{"compound": "monoclinic SrInAl", "space_group": "No. 12", "method": "r2SCAN", "elastic constant C44 [GPa]": 31.8, "elastic constant C55 [GPa]": 23.4, "elastic constant C66 [GPa]": 36.2, "elastic constant C15 [GPa]": -3.7, "elastic constant C25 [GPa]": 7.5, "elastic constant C35 [GPa]": -1.7}
{"compound": "Ba3SrPd", "space_group": "Pmn21", "method": "r²SCAN+rVV10", "elastic constant C44 [GPa]": 3.2, "elastic constant C55 [GPa]": 7.1, "elastic constant C66 [GPa]": 6.9}
{"compound": "AgP3Se6", "space_group": "C2", "method": "r²SCAN+rVV10", "elastic constant C44 [GPa]": 8.4, "elastic constant C55 [GPa]": 5.3, "elastic constant C66 [GPa]": 15.2, "elastic constant C15 [GPa]": 1.5, "elastic constant C25 [GPa]": -2.5, "elastic constant C35 [GPa]": -0.2}
{"compound": "tetragonal LiCoAs", "space_group": "No. 129", "method": "r2SCAN", "elastic constant C11 [GPa]": 140, "elastic constant C12 [GPa]": 15.9, "elastic constant C13 [GPa]": 35.7, "elastic constant C33 [GPa]": 99.7, "elastic constant C44 [GPa]": 25.0, "elastic constant C66 [GPa]": 62.4}
{"compound": "monoclinic MnB₂S₄O₁₆", "space_group": "No. 14", "method": "r²SCAN+U", "elastic constant C11 [GPa]": 59.2, "elastic constant C12 [GPa]": 41.7, "elastic constant C13 [GPa]": 46.7, "elastic constant C22 [GPa]": 86.2, "elastic constant C23 [GPa]": 37.3, "elastic constant C33 [GPa]": 83.8}
{"compound": "Hf2Ni2Pd", "space_group": "P4/mbm", "method": "r2SCAN", "elastic constant C11 [GPa]": 243, "elastic constant C12 [GPa]": 147, "elastic constant C13 [GPa]": 136, "elastic constant C33 [GPa]": 233, "elastic constant C44 [GPa]": 72.7, "elastic constant C66 [GPa]": 77.2}
{"compound": "tetragonal HfTi₂Al", "space_group": "No. 123", "method": "r2SCAN", "elastic constant C11 [GPa]": 153, "elastic constant C12 [GPa]": 78.1, "elastic constant C13 [GPa]": 79.8, "elastic constant C33 [GPa]": 161, "elastic constant C44 [GPa]": 85.1, "elastic constant C66 [GPa]": 104}
{"compound": "Sc2PdGa2", "space_group": "P4/mbm", "method": "r2SCAN", "elastic constant C11 [GPa]": 153, "elastic constant C12 [GPa]": 106, "elastic constant C13 [GPa]": 68.1, "elastic constant C33 [GPa]": 146, "elastic constant C44 [GPa]": 73.0, "elastic constant C66 [GPa]": 72.4}
{"compound": "tetragonal Zr₅Ag", "space_group": "No. 123", "method": "r2SCAN", "elastic constant C11 [GPa]": 153, "elastic constant C12 [GPa]": 48.6, "elastic constant C13 [GPa]": 82.7, "elastic constant C33 [GPa]": 126, "elastic constant C44 [GPa]": 60.6, "elastic constant C66 [GPa]": 25.8}
{"compound": "triclinic MnV₃(PO₄)₆", "space_group": "No. 1", "method": "r²SCAN+U", "elastic constant C45 [GPa]": 1.3, "elastic constant C46 [GPa]": -10.6, "elastic constant C56 [GPa]": -6.3}
{"compound": "tetragonal PdPt₂Al₂", "space_group": "No. 127", "method": "r2SCAN", "remark": "elastically unstable", "elastic constant C11 [GPa]": 119, "elastic constant C12 [GPa]": 341, "elastic constant C13 [GPa]": 101, "elastic constant C33 [GPa]": 405, "elastic constant C44 [GPa]": 50.3, "elastic constant C66 [GPa]": 61.3}
{"compound": "triclinic C₁₀H₆CrO₅", "space_group": "No. 2", "method": "r²SCAN+rVV10", "elastic constant C45 [GPa]": -1.2, "elastic constant C46 [GPa]": 0.9, "elastic constant C56 [GPa]": 1.1}